DFT results

[r²SCAN+SOC] CdSe2O5 (C2/c), holes: max. power factor/τ (T = 300 K) = 16 ×10¹⁰ W/(m K² s), max. power factor/τ (T = 600 K) = 25 ×10¹⁰ W/(m K² s), max. power factor/τ (T = 900 K) = 29 ×10¹⁰ W/(m K² s)
[r²SCAN+SOC] K5CuSb2 (R-3m), holes (remark: The undoped crystal's own electrons and holes change the coefficient by 10 μV/K or more up to 10¹⁸ per cm³ at 900 K, and the second set's often at heavier doping and lower temperature too. Those values hang on the gap, and on giving electrons and holes the same relaxation time. r2SCAN usually makes a gap too narrow. HSE06 gives these bands a gap of 1.34 eV): maximum S²σ/τ at 300 K for abs(S) ≥ 100 μV/K = 5.9 ×10¹⁰ W/(m K² s)
[HSE06+SOC] PbSnTe2 (P4/mmm), holes: maximum S²σ/τ at 300 K for abs(S) ≥ 100 μV/K = 5.7 ×10¹⁰ W/(m K² s)
[HSE06+SOC] BaBi6O4(PO4)4 (P-1), electrons: max. power factor/τ (T = 300 K) = 10 ×10¹⁰ W/(m K² s), max. power factor/τ (T = 600 K) = 11 ×10¹⁰ W/(m K² s), max. power factor/τ (T = 900 K) = 11 ×10¹⁰ W/(m K² s)
[r²SCAN+SOC] Sr3WO6 (Cc), holes (remark: The holes are so heavy that they may hop rather than move in bands, which the calculation assumes): max. power factor/τ (T = 300 K) = 1.1 ×10¹⁰ W/(m K² s), max. power factor/τ (T = 600 K) = 1.1 ×10¹⁰ W/(m K² s), max. power factor/τ (T = 900 K) = 1.3 ×10¹⁰ W/(m K² s)
[r²SCAN+SOC] ZrCu2P2 (P-3m1), holes (remark: The undoped crystal's own electrons and holes change the coefficient by 10 μV/K or more up to 10²¹ per cm³ at 300 K, up to 10²¹ at 600 K and up to 10²¹ at 900 K, and the second set's often at heavier doping and lower temperature too. Those values, of which some even have their sign reversed, hang on the overlap, and on giving electrons and holes the same relaxation time. r2SCAN can close a real gap. HSE06 gives these bands no gap): max. power factor/τ (T = 300 K) = 0.11 ×10¹⁰ W/(m K² s), max. power factor/τ (T = 600 K) = 0.57 ×10¹⁰ W/(m K² s), max. power factor/τ (T = 900 K) = 1.8 ×10¹⁰ W/(m K² s)
[HSE06+SOC] trigonal SrAg2Te2 (P-3m1), holes: max. power factor/τ (T = 300 K) = 5.2 ×10¹⁰ W/(m K² s), max. power factor/τ (T = 600 K) = 16 ×10¹⁰ W/(m K² s), max. power factor/τ (T = 900 K) = 28 ×10¹⁰ W/(m K² s)
[HSE06+SOC] rhombohedral LaGaO3 (R-3c), electrons: max. power factor/τ (T = 300 K) = 3.0 ×10¹⁰ W/(m K² s), max. power factor/τ (T = 600 K) = 13 ×10¹⁰ W/(m K² s), max. power factor/τ (T = 900 K) = 31 ×10¹⁰ W/(m K² s)
[HSE06+SOC] hexagonal AgAuIn2O4 (P-6m2), electrons: max. power factor/τ (T = 300 K) = 2.6 ×10¹⁰ W/(m K² s), max. power factor/τ (T = 600 K) = 7.0 ×10¹⁰ W/(m K² s), max. power factor/τ (T = 900 K) = 12 ×10¹⁰ W/(m K² s)
[HSE06+SOC] tetragonal Ag2CuTaTe4 (P-42m), holes: maximum S²σ/τ at 300 K for abs(S) ≥ 100 μV/K = 5.2 ×10¹⁰ W/(m K² s)
[r²SCAN+SOC] stannite Ag2CdGeSe4, holes (remark: The undoped crystal's own electrons and holes change the coefficient by 10 μV/K or more up to 10¹⁹ per cm³ at 600 K and up to 10²⁰ at 900 K, and the second set's often at heavier doping and lower temperature too. Those values, of which some even have their sign reversed, hang on the gap, and on giving electrons and holes the same relaxation time. r2SCAN usually makes a gap too narrow. HSE06 gives these bands a gap of 0.81 eV): max. power factor/τ (T = 300 K) = 16 ×10¹⁰ W/(m K² s), max. power factor/τ (T = 600 K) = 41 ×10¹⁰ W/(m K² s), max. power factor/τ (T = 900 K) = 60 ×10¹⁰ W/(m K² s)
[r²SCAN+SOC] La2N2Se (C2/c), holes (remark: The undoped crystal's own electrons and holes change the coefficient by 10 μV/K or more up to 10¹⁹ per cm³ at 900 K, and the second set's often at heavier doping and lower temperature too. Those values hang on the gap, and on giving electrons and holes the same relaxation time. r2SCAN usually makes a gap too narrow. HSE06 gives these bands a gap of 1.28 eV): max. power factor/τ (T = 300 K) = 22 ×10¹⁰ W/(m K² s), max. power factor/τ (T = 600 K) = 45 ×10¹⁰ W/(m K² s), max. power factor/τ (T = 900 K) = 67 ×10¹⁰ W/(m K² s)